Simulation summary

Task: estimate the PBE0 result for CsAg5Te3 (space group P42/mnm).
Answer: unit-cell volume (Z = 4) 1026 Å³

Q: What does EAM (force field) give for NiAl6 (space group Cmcm, orthorhombic)?
A: The conventional cell volume (Z = 4) is 469.6 Å³ and the volume per atom is 16.77 Å³.

Task: estimate the PBEsol result for YZrTaN4 (space group Pnma, orthorhombic).
Answer: unit cell volume 401.5 Å³ and number of atoms in the cell 28

Task: estimate the r2SCAN result for BaMgAg4In2 (space group R-3m, rhombohedral).
Answer: conventional cell volume (hexagonal axes) 570.0 Å³ and number of formula units Z 3

Task: estimate the HSE06 result for chalcopyrite BeCN2.
Answer: unit cell volume (Z = 4) 96.32 Å³ and volume per atom 6.020 Å³

Q: What does r2SCAN give for HfNbRh6 (space group P-6m2, hexagonal)?
A: The volume of the conventional unit cell (Z = 1) is 118.1 Å³ and the volume per atom is 14.76 Å³.

Task: estimate the BEEF-vdW result for HfV2C2 (space group R-3m, rhombohedral).
Answer: volume of the unit cell (hexagonal axes, 15 atoms) 175.8 Å³ and volume per atom 11.72 Å³

Task: estimate the r2SCAN result for SiB4O8 (space group C2, monoclinic).
Answer: unit cell volume (26 atoms) 210.6 Å³ and volume per atom 8.100 Å³

Task: estimate the PET-OMat-S (machine-learned potential) result for ordered YNi2SiAs0.5P0.5 (space group Amm2, orthorhombic).
Answer: cell volume (20 atoms) 299.1 Å³

Task: estimate the r²SCAN+rVV10 result for Ti6AuGa (space group Pm-3, cubic).
Answer: cell volume V 129.4 Å³ and number of atoms in the cell 8

Task: estimate the r2SCAN result for Li4BaNi (space group P4/nbm).
Answer: conventional cell volume (12 atoms) 291.2 Å³

Task: estimate the r²SCAN+rVV10 result for YHg3Br6 (space group C2/m, monoclinic).
Answer: unit cell volume (40 atoms) 1263 Å³

Q: What does LDA give for TiSiO4 (space group I-4m2)?
A: The unit cell volume is 243.8 Å³, the number of atoms in the cell is 12 and the volume per atom is 20.32 Å³.

Task: estimate the r2SCAN result for YSb15O24 (space group Pm, monoclinic).
Answer: cell volume 722.8 Å³ and number of atoms in the cell 40

Task: estimate the SOGGA result for AlB2N3 (space group I-4m2, tetragonal).
Answer: unit cell volume (Z = 2) 86.97 Å³

Q: What does PBE give for hcp cobalt metal (space group P6_3/mmc, hexagonal)?
A: The cell volume (2 atoms) is 21.75 Å³ and the volume per atom is 10.87 Å³.

Task: estimate the PBEsol result for CsNaZnS2 (space group I-4m2, tetragonal).
Answer: unit cell volume 248.2 Å³ and number of atoms in the cell 10

Q: What does N12 give for Hf2NiS4 (space group Cm)?
A: The volume of the unit cell is 253.4 Å³ and the number of atoms in the cell is 14.

Task: estimate the PET-OMat-S (machine-learned potential) result for BaPtSO6 (space group P312, trigonal).
Answer: cell volume 125.6 Å³ and number of formula units Z 1

Task: estimate the r2SCAN result for VRe4B3 (space group I4/mcm).
Answer: volume of the unit cell 347.5 Å³, number of atoms in the cell 32 and volume per atom 10.86 Å³

Q: What does PET-OMat-S+D3(BJ) (machine-learned potential) give for InGa3Se2S2 (space group P3m1)?
A: The volume of the conventional unit cell (8 atoms) is 193.4 Å³.

Q: What does LDA give for Ca2ZrPbO6 (space group P4/mmm, tetragonal)?
A: The conventional cell volume is 139.9 Å³ and the number of formula units Z is 1.

Task: estimate the PBE result for W3Al5 (space group P4/mmm).
Answer: cell volume V 123.4 Å³, number of atoms in the cell 8 and volume per atom 15.43 Å³

Task: estimate the PBEsol+D3(BJ) result for GaAlP2 (space group P-4m2, tetragonal).
Answer: unit-cell volume 80.36 Å³ and number of formula units Z 1